Simulation summary

K4ZnBiSb (R3m) by r²SCAN+D3(BJ) -> unit-cell volume (hexagonal axes, Z = 3) 892.8 Å³
montebrasite (LiAlPO5H) by GGA-PBE -> unit-cell volume (Z = 2) 166.7 Å³
NiLuSi2 (Cmcm) by r²SCAN -> unit-cell volume (Z = 4) 246.6 Å³, volume per atom 15.41 Å³
SrCu2GeSe4 (Ama2) by r²SCAN+rVV10 -> unit-cell volume 749.8 Å³, number of formula units Z 4
ScAgGa (Amm2) by r²SCAN -> unit-cell volume 110.4 Å³, number of formula units Z 2
BaInGe (C2/m) by SevenNet-0 (machine-learned potential) -> unit-cell volume 370.6 Å³, number of atoms in the cell 12, volume per atom 30.89 Å³
ZnMgO2 (P-4m2) by GGA-PBEsol -> unit-cell volume 47.39 Å³, number of formula units Z 1
As2S3 (Pmn21) by r²SCAN+rVV10 -> unit-cell volume (10 atoms) 262.6 Å³
ScGeSbTe4 (R3m) by rVV10 -> unit-cell volume (hexagonal axes) 659.8 Å³, number of formula units Z 3, volume per atom 31.42 Å³
VInScCl6 (P-31c) by r²SCAN+U+rVV10 -> unit-cell volume 495.7 Å³, number of formula units Z 2
AlY3N (Pm-3m) by r²SCAN -> unit-cell volume 108.5 Å³, number of atoms in the cell 5
PdAu (I41/amd) by r²SCAN -> unit-cell volume 129.5 Å³, number of atoms in the cell 8